Within r2SCAN meta-GGA, orthorhombic GeSi₅ (Pbam, #55) is found to have a bulk modulus of 88 GPa.
Within r2SCAN meta-GGA, monoclinic Ir₂La₄S (C2/m, #12) is found to have a plasma frequency of 2.03 eV, a rms Fermi velocity of 2.87 ×10⁵ m/s, a resistivity times mean free path of 38.3 ×10⁻¹⁶ Ω m², a lowest plasma frequency of 1.22 eV, a highest plasma frequency of 2.37 eV and a resistivity times mean free path along best axis of 28.1 ×10⁻¹⁶ Ω m².
Within r2SCAN meta-GGA, monoclinic GeSiTi (C2/c, #15) is found to have a rms displacement at 298 K (Si, a) of 0.074 Å, a rms displacement at 298 K (Si, b) of 0.082 Å and a rms displacement at 298 K (Si, c) of 0.073 Å.
Within r2SCAN meta-GGA, orthorhombic Ga₂O₈Si₂Sr (Pnma, #62) is found to have a net magnetic moment of 0.00 μB per atom.